DFT results

Formula & Symmetry & Case & Method & Remark & Result \\
\hline
Hg2As3Br & No. 15 & Br vacancy (V_Br), at the defect's most favorable μ limit & r²SCAN+rVV10 with HSE06 band edges & - & formation energy (charge +1, Fermi level at VBM) -0.37 eV; formation energy (charge 0, Fermi level at VBM) 1.08 eV \\
BaSr2MgSi2O8 & P-3m1 & P on Si's site, in the growth that favours it most & r²SCAN with HSE06 band edges & - & formation energy (charge +1, Fermi level at VBM) -3.53 eV; formation energy (charge -1, Fermi level at VBM) 7.34 eV \\
Y2TeSe2 & No. 71 & Se vacancy (V_Se), at the defect's most favorable μ limit & r²SCAN+rVV10 with HSE06 band edges & further charges may be stable & formation energy (charge +2, Fermi level at VBM) -0.71 eV; formation energy (charge +1, Fermi level at VBM) 0.53 eV; formation energy (charge 0, Fermi level at VBM) 2.36 eV \\
LiBaAs & No. 187 & Ba self-interstitial (Ba_i), at the defect's most favorable μ limit & r²SCAN+rVV10 with HSE06 band edges & further charges may be stable & formation energy (charge +2, Fermi level at VBM) 1.12 eV \\
β-MgMoO4 & - & Mg vacancy (V_Mg), Wyckoff site 4g, x = 0, y = 0.18, z = 0, growth conditions minimizing the defect's E_form & r²SCAN with HSE06 band edges & further charges may be stable & formation energy (charge +3, Fermi level at VBM) 0.96 eV; formation energy (charge +2, Fermi level at VBM) 1.51 eV; formation energy (charge +1, Fermi level at VBM) 2.76 eV; formation energy (charge 0, Fermi level at VBM) 3.82 eV; formation energy (charge -1, Fermi level at VBM) 5.50 eV; formation energy (charge -2, Fermi level at VBM) 7.53 eV \\
CsSCN & No. 62 & F dopant on a S site (F_S), reservoirs: phases into which the host would decompose & r²SCAN+rVV10 with HSE06 band edges & - & formation energy (charge +1, Fermi level at VBM) 1.81 eV; formation energy (charge 0, Fermi level at VBM) 2.72 eV; formation energy (charge -1, Fermi level at VBM) 4.79 eV \\
α-ZnP2 & - & O dopant on a P site (O_P), 8b position, fractional coordinates 0.01, 0.02, 0.37, optimal growth conditions for forming the defect & r²SCAN with HSE06 band edges & - & formation energy (charge +1, Fermi level at VBM) 1.45 eV; formation energy (charge 0, Fermi level at VBM) 2.44 eV; formation energy (charge -1, Fermi level at VBM) 3.76 eV \\
As2Se2S & No. 12 & Se self-interstitial (Se_i), at the defect's most favorable μ limit & r²SCAN+rVV10 with HSE06 band edges & further charges may be stable & formation energy (charge +4, Fermi level at VBM) 0.72 eV; formation energy (charge +3, Fermi level at VBM) 0.75 eV \\